{"formula": "SiSb₄Se₇", "sg": "P3̄m1", "xc": "HSE", "calculated electronic band gap [eV]": 0.31}
{"formula": "TaSi", "sg": "Immm", "xc": "GGA-PBEsol", "calculated electronic band gap [eV]": 0.00}
{"formula": "ZnMo₃", "sg": "Pm3̄n", "xc": "HISS", "calculated electronic band gap [eV]": 0.00}
{"formula": "Ti₃SbGa₂N₂", "sg": "P3m1", "xc": "GGA-PBEsol", "calculated electronic band gap [eV]": 0.00}
{"formula": "Ni₂TiZrGe₄", "sg": "P4mm", "case": "under an applied pressure of 10 GPa", "xc": "SCAN", "calculated electronic band gap [eV]": 0.00}
{"formula": "Zn₂PtPd₈", "sg": "C2/m", "xc": "r²SCAN", "calculated electronic band gap [eV]": 0.00}
{"formula": "Mg4PtGa3", "sg": "Pmm2", "xc": "r²SCAN", "calculated electronic band gap [eV]": 0.00}
{"formula": "Ag₂RuO₂F₄", "sg": "C2/m", "xc": "TPSSh", "calculated electronic band gap [eV]": 1.57}
{"formula": "CdTlKSe₂", "sg": "C2/m", "xc": "HSE", "calculated electronic band gap [eV]": 1.95}
{"formula": "TiCoAl4", "case": "(010) film, about 10 Å thick (on the ordered crystal's own axes), with Pt for the outermost Al", "xc": "MVS", "calculated electronic band gap [eV]": 0.00}
{"formula": "Zr₂HfSiC₄ (112̄0) surface", "sg": "P3m1", "case": "6.9 Å thick layer", "xc": "HSE", "calculated electronic band gap [eV]": 1.15}
{"formula": "W₂Zr₂C₃ (112̄0) surface", "sg": "R3̄m", "case": "4.7 Å thick layer", "xc": "HSE12s", "calculated electronic band gap [eV]": 0.00}